{"compound": "Fe2Dy2Si2C", "space_group": "#12", "method": "DFT-r2SCAN", "remark": "With all its spins parallel, the crystal lies 37 meV per spin above this order in r2SCAN, which is far less than in the model. So its spins don't follow the model, and none of these values can be relied on", "average iron spin moment with its induced spin polarisation included [μB]": 1.33}